formula  symmetry  system  theory  remark  result  expt.
Hf2SnSiO8  I-4m2  +3% biaxial strain in the (001) plane, other dimensions held  LAK  -  hole mass (harmonic mean over directions) 3.887 m_e; energy relative to the unstrained cell 26.42 meV/atom; mean in-plane stress, positive in tension 11.77 GPa  -
Sn2GeSiO8  I-4  -  GGA-PBEsol  doubtful  hole mass (harmonic mean over directions) 8.422 m_e  -
TiSiC2  P3m1  +2.25% uniaxial strain along [11-20]  r²SCAN  doubtful: the k-points may have missed a band edge, or a crossing of bands  hole mass (harmonic mean over directions) 0.410 m_e  -
half-Heusler LiMgAs  -  -  GGA-PBEsol  -  hole mass (harmonic mean over directions) 0.275 m_e  -
3C-SiC  -  +2% uniaxial strain along [001], other dimensions held  GGA-PBEsol  doubtful  hole mass (harmonic mean over directions) 0.485 m_e  unstrained SiC (3C, F-43m): hole mass = 0.45 m_e
InAlN2  R-3m  +2.25% shear strain between [1-100] and [0001]  GGA-PBEsol  doubtful  hole mass (harmonic mean over directions) 0.681 m_e  -
B1 MgO  -  -1.2% biaxial strain in the (111) plane  WC  -  hole mass (harmonic mean over directions) 0.851 m_e; energy relative to the unstrained cell 3.380 meV/atom; mean in-plane stress, positive in tension -4.904 GPa  -
3R-AgInO2  -  -  GGA-PBE  doubtful: the gap is so narrow that the bands may be inverted  hole mass (harmonic mean over directions) 0.970 m_e  -
lime (CaO)  -  -1.6% uniaxial strain along [111]  GGA-PBEsol  -  hole mass (harmonic mean over directions) 0.822 m_e; energy relative to the unstrained cell 2.167 meV/atom; uniaxial stress, positive in tension -2.953 GPa  -
Ge3SiO8  C2  +3% uniaxial strain along [100]  GGA-PBE  -  hole mass (harmonic mean over directions) 3.008 m_e; energy relative to the unstrained cell 1.633 meV/atom; uniaxial stress, positive in tension 1.244 GPa  -
MgCN2  R-3m  -1.2% biaxial strain in the (0001) plane  GLLB-SC  -  hole mass (harmonic mean over directions) 1.520 m_e  -
wurtzite BN  -  -  LDA  -  hole mass (harmonic mean over directions) 0.702 m_e  -
zinc-blende AlAs  -  -2.4% uniaxial strain along [110]  GGA-PBEsol  -  hole mass (harmonic mean over directions) 0.240 m_e; energy relative to the unstrained cell 4.509 meV/atom; uniaxial stress, positive in tension -2.644 GPa  -
YGaN2  P-4m2  -1% biaxial strain in the (001) plane  LDA  -  hole mass (harmonic mean over directions) 1.340 m_e  -
HgZn2SSe2  I-4m2  -  GGA-PBE  -  hole mass (harmonic mean over directions) 0.126 m_e; shear modulus (Hill average) 22.51 GPa; Young's modulus (Hill average) 59.48 GPa; elastic constant C11 90.83 GPa; elastic constant C12 27.71 GPa  -
PbSb2O6-type CaSb2O6  P-31m  -  GLLB-SC  -  hole mass (harmonic mean over directions) 4.555 m_e  -
AgNO3  R-3c  on the lattice of NaNO3  GGA-PBEsol  -  hole mass (harmonic mean over directions) 2.183 m_e  -
InAlO3  R3m  -1.2% biaxial strain in the (0001) plane  GGA-PBE  doubtful  hole mass (harmonic mean over directions) 1.518 m_e  -
rhombohedral GeTe  -  -2% biaxial strain in the (0001) plane  PW91  -  hole mass (harmonic mean over directions) 0.190 m_e; energy relative to the unstrained cell 6.469 meV/atom; mean in-plane stress, positive in tension -1.854 GPa  GeTe (R3m): hole mass = 0.3 m_e (2e+20 carriers per cm³, density-of-states)
rock-salt CaSe  Fm-3m  -  optB88-vdW  -  hole mass (harmonic mean over directions) 0.403 m_e  -
wurtzite ZnTe  P6_3mc  at 6 GPa  LDA  -  hole mass (harmonic mean over directions) 0.241 m_e  ZnTe (phase not stated) at ambient pressure: hole mass = 0.6 m_e (300 K, zincblende and wurtzite not distinguished)
Lu2GaScO6  P-6m2  +4.5% shear strain between [11-20] and [1-100]  LDA  -  hole mass (harmonic mean over directions) 1.417 m_e; energy relative to the unstrained cell 5.283 meV/atom; shear stress 3.095 GPa  -
B2NP  P-4m2  -  GFN1-xTB (tight binding)  -  hole mass (harmonic mean over directions) 0.403 m_e; shear modulus (Hill average) 190.8 GPa; Young's modulus (Hill average) 450.6 GPa; elastic constant C11 512.4 GPa; elastic constant C12 48.36 GPa  -
Cs3RbH4  Pm-3m  -  r²SCAN  -  hole mass (harmonic mean over directions) 0.693 m_e; highest zone-centre vibration of the computed cell 524.3 cm⁻¹; energy of mixing from CsH and RbH in the Fm-3m structure 8.99 meV/atom  -